Computed values

r2SCANh run on CaHgO2 (R-3m) finished: conventional cell volume (hexagonal axes) = 206.2 Å³, number of formula units Z = 3
LDA run on ordered Sn0.5Ge0.5 (P63/mmc) finished: unit cell volume = 217.6 Å³, number of atoms in the cell = 8
r2SCAN run on Mn4Ga4AlIn3 (Imm2) (remark: not the ground state; doubtful) finished: unit cell volume (24 atoms) = 450.3 Å³
r2SCAN run on LaZn11Al (C2/m) finished: volume of the unit cell = 413.1 Å³, number of atoms in the cell = 26
r2SCAN run on LiAl5S4Se4 (P-42m) finished: unit cell volume (Z = 1) = 317.7 Å³
r2SCAN run on Sc4Ir2CoNi (C2/m) finished: cell volume (Z = 2) = 256.0 Å³
PBEsol run on MgZnSe2 (Pmn21) finished: unit cell volume = 198.2 Å³, number of formula units Z = 2
r2SCAN run on BaCr2H6 (Cmmm) finished: cell volume V = 211.9 Å³, number of formula units Z = 2
r2SCAN run on K2Mg5Pb3 (I4/mmm) finished: cell volume V = 596.8 Å³, number of atoms in the cell = 20
PET-MAD-S 1.6 (machine-learned potential) run on Zr3C2 (P-3m1) finished: unit cell volume = 80.04 Å³, number of atoms in the cell = 5
HSE06+D3 run on C5H3I2N (Fmm2) finished: unit cell volume (Z = 4) = 751.8 Å³
r2SCAN run on Pt2ZnGe2 (P-3m1) finished: volume of the conventional unit cell (Z = 1) = 83.95 Å³
PET-OMat-S (machine-learned potential) run on Si2N2O (Cmc21) finished: cell volume = 243.1 Å³, number of formula units Z = 4, volume per atom = 12.15 Å³
r2SCAN run on V3Si (Fm-3m) finished: volume of the conventional unit cell (16 atoms) = 208.5 Å³
EAM (force field) run on PtPd5Ni6 (Pmm2) finished: volume of the unit cell = 155.8 Å³, number of formula units Z = 1
r2SCAN run on Zr2CoGe (Pmn21) finished: unit cell volume = 143.0 Å³, number of atoms in the cell = 8
PET-OMat-S (machine-learned potential) run on VNi2Ge (I4/mmm) finished: unit-cell volume (Z = 2) = 97.51 Å³
r2SCAN run on Ca3Fe2O5I2 (I4/mmm) finished: unit cell volume (24 atoms) = 424.6 Å³, volume per atom = 17.69 Å³
MACE-MPA-0 (machine-learned potential) run on VWN2 (Imm2) finished: volume of the conventional unit cell = 75.16 Å³, number of atoms in the cell = 8, volume per atom = 9.395 Å³
PBEsol run on Ta4C (I41/amd) finished: cell volume V (20 atoms) = 307.2 Å³
r2SCAN run on Fe2RhSi (P4/nmm) finished: conventional cell volume (8 atoms) = 95.36 Å³, volume per atom = 11.92 Å³
LDA run on Rb3Cd2Cl7 (I4/mmm) finished: unit cell volume = 668.6 Å³, number of atoms in the cell = 24, volume per atom = 27.86 Å³
r2SCAN+U run on CsNiRhF6 (P312) finished: volume of the conventional unit cell = 161.0 Å³, number of formula units Z = 1
LDA run on ScCuS2 (P3m1) finished: unit cell volume (4 atoms) = 68.03 Å³